Simulation summary

| Crystal | Space group | Functional | Volume of the conventional unit cell (Z = 2) [Å³] |
|---|---|---|---|
| RuIrO4 | Cmmm | DFT (PBEsol) | 125.4 |
| monoclinic Tl<sub>2</sub>InPu<sub>3</sub>O<sub>12</sub> | C2, #5 | r2SCAN meta-GGA | 663.8 |